Q: What does the Boltzmann equation for a metal (on r2SCAN's electron-phonon coupling, with PBEsol's spin-orbit correction) give for BiSn2Pt3 in Cmcm?
A: The conduction-electron mean free path at 300 K calculated with r2SCAN plus any correction for spin-orbit interaction is 5.5 nm, the phonon contribution to the electrical resistivity at 300 K is 40.22 uOhm cm, the line resistivity at 8 nm linewidth and 300 K (square cross-section, r2SCAN with any spin-orbit coupling correction) is 62.2 uOhm cm, the r2SCAN Drude scattering time τ of electrons at 300 K, including any SOC correction is 7.2 fs, the ρ_max/ρ_min over directions (r2SCAN, SOC-corrected where applicable) is 1.33 and the electrical resistivity due to phonon scattering at 300 K in the direction of highest conductivity (r²SCAN plus any spin-orbit coupling correction) is 36.58 uOhm cm.